First-principles data

Compound	Symmetry	System	Method	Remark	Result
La2Sc2CBi2	I4/mmm, no. 139	-	r2SCAN+rVV10	-	electrons per atom (filled shells, La 5d) 2.2; electrons per atom (filled shells, La 4f) 0.2; band centre from the Fermi level (filled shells, La 4f) -1.91 eV; electrons per atom (filled shells, Sc 3d) 1.7; band centre from the Fermi level (filled shells, Sc 3d) -2.40 eV; electrons per atom (filled shells, C 2p) 3.4
Cs2TlMg2F7	I4/mmm, no. 139	-	r2SCAN meta-GGA	-	formation energy -3.2 eV per atom
KCd2GaO4	I-42m, no. 121	-	r2SCAN meta-GGA	-	quadrupole coupling size (O) 4.44 MHz; highest NQR line (O) 1.33 MHz
SrZnGa	Imm2	-	BLYP	-	density of states within about 0.2 eV of the Fermi level 0.452 states/eV per atom
Ag2CdZn3Ga2S8	P1, no. 1	Ag vacancy (VAg), 1a position with (x, y, z) = (0, 0, 0)	r2SCAN with HSE06 band edges	further charges may be stable	zero phonon line (electron capture at charge 0) 2.36 eV; relaxation energy (electron capture at charge 0) 0.85 eV; mean phonon energy (electron capture at charge 0) 16 meV; lower bound on the Huang Rhys factor (electron capture at charge 0) 52.9; classical barrier to nonradiative capture (electron capture at charge 0) 0.67 eV; emission peak if radiative (electron capture at charge 0) 1.51 eV
NaNbO3/CaZr0.75Ti0.25O3 (substrate: CaZr0.75Ti0.25O3(001))	-	-	a dielectric-dependent hybrid+SOC	-	hole barrier from the first layer into the second 0.470 eV; theoretical first layer's gap 3.25 eV; theoretical second layer's gap 4.99 eV
Mg3CdS3Se	Pmmm	-	MACE-MPA-0 (machine-learned potential)	-	bulk modulus 71 GPa
NiRh3Al6	Amm2, no. 38	-	r2SCAN meta-GGA	-	density of states within about 0.4 eV of the Fermi level 0.407 states/eV per atom; highest zone-centre vibration of the computed cell 394.5 cm⁻¹
Y4ScSiTe5	C2/m, no. 12	-	DFT (PBEsol)	-	density of states within about 0.4 eV of the Fermi level 0.244 states/eV per atom; energy of mixing from Sc5SiTe5 and Y5SiTe5 in the C2/m structure 20.88 meV/atom
BaP4Te2	Pnma, no. 62	electrons as charge carriers	HSE06+SOC	-	highest power factor over relaxation time (with a coefficient of at least 100 microvolt per K, 300 K) 3.5 ×10¹⁰ W/(m K² s)
MnNiRhGa	F-43m, no. 216	-	r2SCAN meta-GGA	-	log moment slope with log volume 0.36; hydrostatic bulk modulus 182 GPa
a-Sn0.65Zn0.35Ox	-	-	r2SCAN+rVV10	a learned potential made the glass	electronic dielectric constant 4.29; static dielectric constant 15.2
beta-Ga2O3	C2/m	Cl on O's site next to Ge on Ga's site	HSE06 hybrid DFT	-	transition level above valence band (+2/0) 3.83 eV; transition level below conduction band (+2/0) 0.35 eV
HgBe2Te3	Imm2, no. 44	-	DFT (PBEsol)	-	formation energy -0.3 eV per atom
Ca2Sb2S5	P21/c	holes	HSE06+SOC	-	Seebeck coefficient at 300 K (doping 1e+18 per cm³) 490 μV/K; Seebeck coefficient at 300 K (doping 1e+19 per cm³) 292 μV/K; Seebeck coefficient at 300 K (doping 1e+20 per cm³) 104 μV/K; Seebeck coefficient at 300 K (doping 1e+21 per cm³) 37 μV/K
Ca5Ga2Sb	I4/mcm, no. 140	-	r2SCAN meta-GGA	-	site moments (Ga) 0.08 μB; site moments (Sb) 0.05 μB